Simulation summary

## ZrSiO₄(100) [I4₁/amd] covered by La(0001) [P6₃/mmc]
r2SCAN+rVV10 results
shortest distance across: 2.50 Å
interface dipole: -0.183 eV

## MgTe(112̄0) [P6₃mc] covered by ZrMo₂(100) [Fd3̄m]
r2SCAN+rVV10 results
shortest distance across: 2.77 Å
interface dipole: -0.42 eV

## Al₂Ge₂O₇(110) [C2/c] covered by NbP(001) [I4₁md]
r2SCAN+rVV10 results
shortest distance across: 2.08 Å

## P-3m1 PtSe2(0001) on P42/mnm SnO2(100)
r2SCAN+rVV10 results
shortest distance across: 2.91 Å
interface dipole: -1.22 eV

## R-3m Ti8C5(01-12) on Fm-3m SrS(100)
r2SCAN+rVV10 results
shortest distance across: 2.52 Å
interface dipole: 1.59 eV

## Pmc21 InGaN2(010) [wurtzite (10-10)] on P41212 SiO2(001)
r2SCAN+rVV10 results
shortest distance across: 1.73 Å
interface dipole: -2.87 eV

## Ca₅P₃O₁₂F(0001) [P6₃/m] covered by Co(0001) [P6₃/mmc]
r2SCAN+rVV10 results
shortest distance across: 2.06 Å
interface dipole: 1.67 eV

## ZrO₂(101) [P4₂/nmc] covered by TbMg(110) [Pm3̄m], coincidence cell 3
r2SCAN+rVV10 results
shortest distance across: 1.99 Å
interface dipole: 0.360 eV

## P63/mmc Mo2GaC(0001) on P2/c ScTaO4(110)
r2SCAN+rVV10 results
shortest distance across: 2.04 Å
interface dipole: 0.77 eV

## CaMg₂As₂(0001) [P3̄m1] covered by Au(111) [Fm3̄m]
r2SCAN+rVV10 results
shortest distance across: 2.64 Å
interface dipole: 1.80 eV

## Bi₂O₂Te(103) [I4/mmm] covered by Ti₂AlC(0001) [P6₃/mmc]
r2SCAN+rVV10 results
shortest distance across: 1.93 Å

## C(111) [Fd3̄m] covered by Ti₆O(0001) [P3̄1c]
r2SCAN+rVV10 results
shortest distance across: 2.08 Å

## CrGeTe₃(0001) [R3̄] covered by Nb₂B₃(010) [Cmcm]
r2SCAN+rVV10 results
shortest distance across: 2.78 Å
interface dipole: -0.51 eV

## Si₃Ge(110) [P4̄m2] [diamond structure (100)] covered by ZnGeAs₂(100) [I4̄2d], coincidence cell 3
r2SCAN+rVV10 results
shortest distance across: 2.32 Å

## SiB₃(010) [Imma] covered by WSi₂(101) [I4/mmm]
r2SCAN+rVV10 results
shortest distance across: 2.08 Å
interface dipole: -0.77 eV

## Pnma PdSi(011) on P21/c SrNb2O6(101)
r2SCAN+rVV10 results
shortest distance across: 1.65 Å
interface dipole: 0.71 eV